First-principles data

Task: estimate the r2SCAN meta-GGA result for YScAgGa in F-43m.
Answer: volume per atom 21 Å³/atom

Q: What does r2SCAN with spin–orbit coupling give for AlTi₄Te₈ in F-43m?
A: The magnetocrystalline anisotropy constant is -0.18 MJ/m³ and the magnetocrystalline anisotropy energy is -0.13 meV per magnetic atom.

Q: What does r2SCAN+rVV10 give for a hexagonal Si₃N₄ (0001)/NiSi₂ (111) junction (remark: this method missed its lab check)?
A: The total (electronic + ionic) dielectric constant of the film's bulk phase along the interface normal is 7.77 and the bulk high-frequency dielectric constant of the film material along the film normal is 4.09.

Task: estimate the r2SCAN meta-GGA result for LaRhSi in Pnma.
Answer: wavelength of the reflectance dip 640 nm and R at the reflectance dip 44 %

Q: What does r2SCAN meta-GGA give for ZrP₂ in Pnma?
A: The ε_1 at 633 nm is 15 and the absorptive part ε_2 of the complex permittivity for 633 nm light is 16.

Q: What does r2SCAN meta-GGA give for Nb3Ir2In3 in P-62m?
A: The mean imaginary part of the interband dielectric function from 800 to 2500 nm is 48.

Q: What does PET-OMat-S (machine-learned potential) give for a (10-10)-oriented CoCuSn₂ surface in P-3m1 (3.4 Å thick film)?
A: The surface energy γ is 1.0 J m-2.

Task: estimate the GGA-PBEsol result for NaLiH₄O₂BrI in Pm (under 8 GPa).
Answer: lowest optical phonon frequency at Γ (imaginary shown as negative) 82.17 cm-1, mean clamped-ion dielectric constant 3.405 and directionally averaged long-wavelength refractive index 1.845